SrSeO3 in P21/m, Cl on O's site, site 2e at 0.83 0.25 0.89, in the growth that favours it most by r2SCAN with HSE06 band edges → charge-state +1 formation energy (E_F at the VB maximum) -0.55 eV, charge-state 0 formation energy (E_F at the VB maximum) 2.41 eV, charge-state -1 formation energy (E_F at the VB maximum) 5.54 eV
chalcopyrite BeGeN2, Vac(Be) defect, in equilibrium with the phases into which the crystal would decompose by r2SCAN with HSE06 band edges → charge-state +4 formation energy (E_F at the VB maximum) 4.48 eV, charge-state +3 formation energy (E_F at the VB maximum) 4.29 eV, charge-state +2 formation energy (E_F at the VB maximum) 4.44 eV, charge-state +1 formation energy (E_F at the VB maximum) 4.88 eV, charge-state 0 formation energy (E_F at the VB maximum) 5.89 eV, charge-state -1 formation energy (E_F at the VB maximum) 7.21 eV
C10Cl8 in P21/c, O(Cl) defect, site 4e at 0.25 0.57 0.26, in equilibrium with the phases into which the crystal would decompose by r2SCAN+rVV10 with HSE06 band edges → charge-state +1 formation energy (E_F at the VB maximum) 1.72 eV, charge-state 0 formation energy (E_F at the VB maximum) 1.11 eV, charge-state -1 formation energy (E_F at the VB maximum) 2.97 eV